DFT results

Li₂RbAsCl₆ (R3̄) by TPSSh -> theoretical bandgap energy 4.36 eV
Cu₂Ge₃O₈ (C2/m), at T = 600 K by r2SCAN meta-GGA -> lattice heat conductivity 5.2 W m⁻¹ K⁻¹, isotopically pure lattice thermal conductivity 5.3 W m⁻¹ K⁻¹, phonon thermal conductivity for a grain size of 100 nm 4.0 W m⁻¹ K⁻¹, lattice contribution to the thermal diffusivity 1.4 mm²/s, isochoric volumetric heat capacity 3.67 MJ/(m³ K), specific-heat-weighted anharmonic phonon linewidth in percent of frequency 4.1
Sn₄Pt₂Ca₃ (C2/m) by r2SCAN meta-GGA -> ε2 at 3 eV excluding the intraband (Drude) term 14, ε2 at 5 eV excluding the intraband (Drude) term 6.6
Na2OsCl6 (R-3) by r²SCAN+rVV10 -> cohesive energy with SOC 3.36 eV/atom
Ti5NbIn4 (P4/mmm) by r2SCAN meta-GGA -> colour parameter L* 77, color coordinate a* 1, b* 2, CIELAB chroma 2
Co₂ReO₇H₃ (P3̄) by r²SCAN+U+rVV10 (remark: the magnetic order is undecided) -> largest local moment 2.65 μ_B, saturation magnetization 0.44 T, E(lowest non-FM order) − E(FM) -1 meV per magnetic atom
C14H10BrNO2 (Cc) by r²SCAN+rVV10 -> C 2p electron count per atom (filled states) 2.7, occupied C 2p band center relative to the valence band maximum -5.07 eV, H 1s electron count per atom (filled states) 0.7, occupied H 1s band center relative to the valence band maximum -5.96 eV, O 2p electron count per atom (filled states) 4.5, occupied O 2p band center relative to the valence band maximum -4.21 eV
PtAs₂ (Pa3̄) by r2SCAN meta-GGA (remark: without LO-TO splitting) -> highest optical phonon frequency at Γ 288 cm-1